Simulation summary

## dolomite-type CaSnB2O6
r2SCAN meta-GGA results
ΔEf: -2.63 eV per atom

## B4P2NSb (space group P3m1)
PET-OMAD-S (machine-learned potential) results
ΔEf: 0.09 eV per atom

## CaYPd4Mg2 (space group P-6m2)
DFT (PBEsol) results
ΔEf: -0.70 eV per atom

## monoclinic CrMnSbF6 (space group C2/c, no. 15)
r2SCAN+U results
ΔEf: -2.40 eV per atom

## monoclinic cesium strontium vanadium iodide (CsSrVI6) (space group C2, no. 5)
r2SCAN+U+rVV10 results
ΔEf: -1.24 eV per atom

## rhombohedral lead platinum oxide (PbPt3O7) (space group R-3, no. 148)
r2SCAN meta-GGA results
ΔEf: -0.72 eV per atom

## monoclinic intermetallic TiTa2Nb2 (space group C2/m, no. 12)
DFT (PBEsol) results
ΔEf: 0.02 eV per atom

## ScSbN (space group P4/nmm)
r2SCAN+rVV10 results
ΔEf: -0.95 eV per atom

## monoclinic Be2B2O5 (space group P21, no. 4)
r2SCAN meta-GGA results
ΔEf: -2.72 eV per atom

## Ag2ZnIn (space group P4/mmm)
r2SCAN meta-GGA results
ΔEf: 0.00 eV per atom

## In2Sn3Bi2 (space group Pnnm)
r2SCAN+rVV10 results
ΔEf: 0.12 eV per atom

## rhombohedral intermetallic BaPdZn2 (space group R3m, no. 160)
r2SCAN meta-GGA results
ΔEf: -0.47 eV per atom

## tetragonal Ga4InP3As2 (space group I-4m2, no. 119)
PET-MAD-S 1.6 (machine-learned potential) results
ΔEf: -0.45 eV per atom

## rhombohedral intermetallic La4ZnGa2 (space group R-3m, no. 166)
r2SCAN meta-GGA results
ΔEf: -0.45 eV per atom

## trigonal thallium hafnium nitride (Tl2Hf7N6) (space group P-3m1, no. 164)
r2SCAN meta-GGA results
ΔEf: -1.48 eV per atom

## orthorhombic intermetallic IrGa2 (space group Immm, no. 71)
r2SCAN-L results
ΔEf: -0.34 eV per atom

## orthorhombic strontium aluminum silicide (SrAl2Si2) (space group Pnma, no. 62)
r2SCAN meta-GGA results
ΔEf: -0.33 eV per atom

## monoclinic TlBrF (space group Pm, no. 6)
r2SCAN+rVV10 results
ΔEf: -1.36 eV per atom

## tetragonal intermetallic LaIrSn5 (space group P4/mmm, no. 123)
r2SCAN meta-GGA results
ΔEf: -0.37 eV per atom

## tetragonal Sr2CuO5C (space group I4/m, no. 87)
r2SCAN meta-GGA results
ΔEf: -2.21 eV per atom

## NaHgBiS4 (space group I-4)
r2SCAN+SOC results
ΔEf: -0.26 eV per atom

## tetragonal tantalum ruthenium carbide (Ta4RuC4) (space group I4/m, no. 87)
r2SCAN meta-GGA results
ΔEf: -0.53 eV per atom

## Rh4Pt4Sb (space group I4/mmm)
r2SCAN meta-GGA results
ΔEf: -0.11 eV per atom

## monoclinic intermetallic Y8CuZn2 (space group C2/m, no. 12)
r2SCAN meta-GGA results
ΔEf: -0.14 eV per atom